{"formula": "SnGe3", "sg": "Imm2", "xc": "r2SCAN", "cell volume V [Å³]": 412.4, "number of formula units Z": 4, "volume per atom [Å³]": 25.77}
{"formula": "TaNbP2", "sg": "P-6m2", "xc": "PET-OMAD-S (machine-learned potential)", "volume of the unit cell [Å³]": 62.62, "number of formula units Z": 1, "volume per atom [Å³]": 15.65}
{"formula": "Ba3MgTe2S3", "sg": "P63/m", "xc": "HSEsol", "volume of the unit cell (18 atoms) [Å³]": 531.7}
{"formula": "MnV2Co4Ga", "sg": "I4mm", "xc": "r2SCAN", "unit cell volume (Z = 2) [Å³]": 188.8, "volume per atom [Å³]": 11.80}
{"formula": "Ni3AgSn3", "sg": "Cm", "xc": "PET-OMat-S (machine-learned potential)", "unit cell volume [Å³]": 246.8, "number of formula units Z": 2}
{"formula": "CaHOBr", "sg": "P6_3mc", "xc": "PET-OMAD-S (machine-learned potential)", "volume of the unit cell [Å³]": 134.5, "number of atoms in the cell": 8, "volume per atom [Å³]": 16.81}
{"formula": "w-BAs", "xc": "PET-OMAD-S (machine-learned potential)", "unit cell volume [Å³]": 54.61, "number of atoms in the cell": 4}
{"formula": "Sc2WO6", "sg": "P212121", "xc": "r2SCAN", "volume of the conventional unit cell (36 atoms) [Å³]": 422.6}
{"formula": "Au4In4TeSe7", "sg": "Pm", "xc": "HSE06", "volume of the unit cell (16 atoms) [Å³]": 487.3}
{"formula": "cubic BaTiO3", "sg": "Pm-3m", "xc": "PBE", "unit cell volume (5 atoms) [Å³]": 65.44}
{"formula": "PbSi7", "sg": "Pm", "xc": "MACE-MPA-0 (machine-learned potential)", "cell volume V [Å³]": 360.0, "number of atoms in the cell": 16, "volume per atom [Å³]": 22.50}
{"formula": "Nb5Mo3", "sg": "Im-3m", "xc": "r2SCAN", "conventional cell volume (16 atoms) [Å³]": 270.9}
{"formula": "YInN2", "sg": "Pna2_1", "xc": "HSE06", "cell volume V (16 atoms) [Å³]": 265.3}
{"formula": "HfTi5CuTe2", "sg": "Amm2", "xc": "r2SCAN", "cell volume V [Å³]": 327.7, "number of atoms in the cell": 18}
{"formula": "CdInPSe", "sg": "R3m", "xc": "LDA", "conventional cell volume (hexagonal axes, 12 atoms) [Å³]": 313.8, "volume per atom [Å³]": 26.15}
{"formula": "α-WC", "xc": "BEEF-vdW", "unit cell volume [Å³]": 21.06, "number of formula units Z": 1}
{"formula": "YbB2", "sg": "P6/mmm", "xc": "PBE", "volume of the unit cell [Å³]": 34.74, "number of atoms in the cell": 3}
{"formula": "Fe2SiO4", "sg": "Pnma", "xc": "r2SCAN+U", "conventional cell volume [Å³]": 309.7, "number of atoms in the cell": 28}
{"formula": "Al7PAs2Sb4", "sg": "R3m", "xc": "r2SCAN", "cell volume V (hexagonal axes) [Å³]": 1101, "number of formula units Z": 3}
{"formula": "CdIn2Te4", "sg": "I-42m", "xc": "PET-OMAD-S+D3(BJ) (machine-learned potential)", "cell volume V [Å³]": 453.1, "number of atoms in the cell": 14, "volume per atom [Å³]": 32.36}
{"formula": "PbTc(PO4)2", "sg": "C2/m", "xc": "r2SCAN", "unit-cell volume [Å³]": 318.0, "number of atoms in the cell": 24}
{"formula": "PbZn3S4", "sg": "R3m", "xc": "r2SCAN", "unit-cell volume (hexagonal axes, Z = 3) [Å³]": 541.7}
{"formula": "ScBi", "sg": "Pm-3m", "xc": "PBEsol", "volume of the conventional unit cell [Å³]": 49.31, "number of formula units Z": 1}
{"formula": "Bi2CdTcO6", "sg": "R3", "xc": "r2SCAN", "cell volume V (hexagonal axes) [Å³]": 420.3, "number of formula units Z": 3}